compound; space group; method; result
cubic Sc-Mn-Pd compound ScMnPd2; Fm-3m; r2SCAN + spin-orbit coupling; "orbital contribution to the Sc magnetic moment with spins oriented along the a axis 0.002 μ_B; orbital contribution to the Mn magnetic moment with spins oriented along the a axis 0.002 μ_B; orbital contribution to the Pd magnetic moment with spins oriented along the a axis 0.012 μ_B"
triclinic C18H20CuN4O6; P-1; r2SCAN + spin-orbit coupling; "m_L(Cu) with the spin axis along [1 −0.30 −0.88] 0.022 μ_B; m_L(Cu) with the spin axis along [0.83 1 −0.05] 0.022 μ_B"
V3Fe4; R-3; r2SCAN + spin-orbit coupling; "m_orb(V) for M ∥ c -0.025 μ_B; orbital contribution to the V magnetic moment with spins oriented along the a axis -0.025 μ_B"
monoclinic strontium chromium vanadium oxide (SrCrVO5); C2/c; r2SCAN + spin-orbit coupling; μ_orb of Cr (spins ∥ b) -0.029 μ_B
cubic Cr-Mn compound CrMn; Pm-3m; r2SCAN + spin-orbit coupling; "orbital contribution to the Cr magnetic moment with spins oriented along the a axis -0.018 μ_B; orbital contribution to the Mn magnetic moment with spins oriented along the a axis 0.002 μ_B"
orthorhombic cesium chromium sulfide (Cs2CrS3); Cmce; r2SCAN + spin-orbit coupling; "μ_orb of Cr (spins ∥ b) -0.028 μ_B; orbital contribution to the Cr magnetic moment with spins oriented along the a axis -0.022 μ_B"
TiNi2Rh; P4/mmm; r2SCAN + spin-orbit coupling; "m_orb(Ti) for M ∥ c -0.003 μ_B; orbital contribution to the Ti magnetic moment with spins oriented along the a axis -0.003 μ_B; orbital contribution to the Ni magnetic moment with spins oriented along the a axis 0.022 μ_B"
orthorhombic Ni-Rh-Cu compound Ni5Rh6Cu; Immm; r2SCAN + spin-orbit coupling; μ_orb of Cu (spins ∥ b) 0.004 μ_B
CrPdPt2; P4/mmm; r2SCAN + spin-orbit coupling; "m_orb(Cr) for M ∥ c 0.043 μ_B; orbital contribution to the Cr magnetic moment with spins oriented along the a axis 0.067 μ_B"
cubic Hf-Mn-Fe-Al compound HfMnFeAl; F-43m; r2SCAN + spin-orbit coupling; "orbital contribution to the Hf magnetic moment with spins oriented along the a axis -0.024 μ_B; orbital contribution to the Mn magnetic moment with spins oriented along the a axis -0.020 μ_B; orbital contribution to the Fe magnetic moment with spins oriented along the a axis 0.037 μ_B"
cubic Mn-Pd-Cu compound MnPd6Cu; Fm-3m; r2SCAN + spin-orbit coupling; orbital magnetic moment of palladium with spins along [1 −1 0] 0.003 μ_B
hexagonal Cr-Fe-Ir compound CrFeIr; P-6m2; r2SCAN + spin-orbit coupling; "m_orb(Cr) for M ∥ c 0.055 μ_B; orbital contribution to the Fe magnetic moment with spins oriented along the a axis 0.072 μ_B"
VCr2B6; P6/mmm; r2SCAN + spin-orbit coupling; orbital contribution to the Cr magnetic moment with spins oriented along the a axis -0.016 μ_B
MoMnIr2; P4/mmm; r2SCAN + spin-orbit coupling; orbital magnetic moment of manganese with spins along [110] 0.058 μ_B
hexagonal Y-Ru-Ga compound Y2Ru3Ga; P63/mmc; r2SCAN + spin-orbit coupling; m_orb(Y) for M ∥ c -0.002 μ_B
ScMnB4; Pbam; r2SCAN + spin-orbit coupling; "m_orb(Sc) for M ∥ c -0.001 μ_B; μ_orb of Sc (spins ∥ b) -0.002 μ_B"
YFe3Co2; P6/mmm; r2SCAN + spin-orbit coupling; "m_orb(Co) for M ∥ c 0.084 μ_B; orbital contribution to the Co magnetic moment with spins oriented along the a axis 0.067 μ_B"
cubic manganese iridium silicide (Mn2IrSi); F-43m; r2SCAN + spin-orbit coupling; orbital magnetic moment of iridium with spins along [1 −1 1] -0.027 μ_B
cubic Hf-Co-Pt-Zn compound HfCoPtZn; F-43m; r2SCAN + spin-orbit coupling; "orbital contribution to the Co magnetic moment with spins oriented along the a axis 0.051 μ_B; orbital contribution to the Pt magnetic moment with spins oriented along the a axis 0.031 μ_B; μ_orb of Co (spins ∥ b) 0.051 μ_B"
tetragonal manganese chromium fluoride (MnCr2F8); I-42m; r2SCAN + spin-orbit coupling; "m_orb(Cr) for M ∥ c -0.029 μ_B; orbital contribution to the Cr magnetic moment with spins oriented along the a axis -0.026 μ_B"
TcI2Cl2; Immm; r2SCAN + spin-orbit coupling; "μ_orb of Cl (spins ∥ b) 0.001 μ_B; orbital contribution to the Cl magnetic moment with spins oriented along the a axis 0.004 μ_B"
hexagonal GeNV2; P63/mmc; r2SCAN + spin-orbit coupling; "m_orb(V) for M ∥ c -0.011 μ_B; orbital contribution to the V magnetic moment with spins oriented along the a axis -0.010 μ_B"
Ni4Rh3Cu; I4/mmm; r2SCAN + spin-orbit coupling; "m_orb(Ni) for M ∥ c 0.063 μ_B; orbital contribution to the Ni magnetic moment with spins oriented along the a axis 0.053 μ_B; orbital contribution to the Cu magnetic moment with spins oriented along the a axis 0.005 μ_B"
tetragonal Mg-Fe-Pd compound Mg2FePd9; P4/mmm; r2SCAN + spin-orbit coupling; m_orb(Fe) for M ∥ c 0.050 μ_B
orthorhombic copper manganese tin sulfide (CuMnSnS4); Imma; r2SCAN + spin-orbit coupling; "m_orb(Cu) for M ∥ c 0.012 μ_B; orbital contribution to the Cu magnetic moment with spins oriented along the a axis 0.008 μ_B"
Ti6NbZn; P4/mmm; r2SCAN + spin-orbit coupling; m_orb(Nb) for M ∥ c -0.007 μ_B
tetragonal Fe-Au-Al compound Fe3AuAl4; P4/mmm; r2SCAN + spin-orbit coupling; orbital contribution to the Au magnetic moment with spins oriented along the a axis 0.007 μ_B
La2Co2Rh3B4; Fmmm; r2SCAN + spin-orbit coupling; "orbital contribution to the Co magnetic moment with spins oriented along the a axis 0.004 μ_B; m_orb(Co) for M ∥ c 0.006 μ_B"
orthorhombic magnesium chromium oxide (MgCr2O4); Cmcm; r2SCAN + spin-orbit coupling; m_orb(Cr) for M ∥ c -0.025 μ_B
tetragonal Co-Rh-Pt compound CoRhPt2; P4/mmm; r2SCAN + spin-orbit coupling; "m_orb(Co) for M ∥ c 0.101 μ_B; m_orb(Rh) for M ∥ c 0.041 μ_B; orbital contribution to the Pt magnetic moment with spins oriented along the a axis 0.041 μ_B"
WMoCo6; Pmm2; r2SCAN + spin-orbit coupling; "m_orb(Mo) for M ∥ c -0.003 μ_B; μ_orb of Mo (spins ∥ b) 0.001 μ_B"
rhombohedral Ni-Pt compound NiPt; R-3m; r2SCAN + spin-orbit coupling; orbital contribution to the Pt magnetic moment with spins oriented along the a axis 0.055 μ_B